Computed values

LDA gives Zn3SSe2 in I-4m2, No. 119 a unit cell volume of 248.9 Å³ and a number of formula units Z of 2.
r2SCAN predicts that K2PdF3Cl in Amm2, No. 38 has a unit cell volume (14 atoms) of 275.2 Å³.
rev-vdW-DF2 gives As2SiTeO8 in Pm, No. 6 a unit cell volume of 177.3 Å³, a number of formula units Z of 1 and a volume per atom of 14.77 Å³.
EAM (force field) predicts that FeNi3Al4 in P4/mmm, No. 123 has a unit cell volume of 106.7 Å³, a number of formula units Z of 1 and a volume per atom of 13.33 Å³.
r²SCAN+U predicts that LaMnSbO6 in P312, No. 149 has a unit cell volume of 119.1 Å³ and a number of formula units Z of 1.
r²SCAN+D3(BJ) predicts that Ba2GeO2S2 in P21/m has a unit cell volume of 309.8 Å³, a number of atoms in the cell of 14 and a volume per atom of 22.13 Å³.
r²SCAN+rVV10 gives U2TiSe6 in C2/m a unit cell volume (Z = 2) of 502.7 Å³.
r²SCAN+U predicts that FeCr(PO4)2 in R3 has a unit cell volume (hexagonal axes, Z = 9) of 1260 Å³ and a volume per atom of 11.67 Å³.